First-principles data

Crystal  Symmetry  System  Theory  Calculated band gap [eV]
EuHf(BO3)2  R-3  -  DFT (r2SCAN)  1.2
HfPtSSe3  Pm  -  GW (G0W0 from r2SCAN)  1.2
KScP2O7  P21/c  -  hybrid DFT (HSE06)  7.1
TaMnNiRh  I-4m2  +1.5% strain along the [001] axis, no transverse cell relaxation  DFT (PBEsol)  0.0